Simulation summary

r2SCAN+U gives CoGdCsO3 (Cmcm, no. 63) a magnetization M of 0.67 μB per atom.
DFT-r2SCAN gives ZrNiH3 (Cmcm) a magnetization M of 0.00 μB per atom.
DFT-r2SCAN predicts that Si4O7Te (P-3m1, no. 164) has a magnetization M of 0.00 μB per atom.
DFT-r2SCAN predicts that Zn2K4OS3 (Cm, no. 8) has a magnetization M of 0.00 μB per atom.
DFT-r2SCAN gives Ag6AmF12 (P-1) a magnetization M of 0.00 μB per atom.
DFT-r2SCAN predicts that CuCa2Si (P21/m, no. 11) has a magnetization M of 0.08 μB per atom.
r2SCAN+U predicts that ordered Cs2K0.5Li0.5FeF6 (R-3m, no. 166) has a magnetization M of 0.00 μB per atom.
DFT-r2SCAN predicts that BiTi3Hf (C2/m, no. 12) has a magnetization M of 0.00 μB per atom.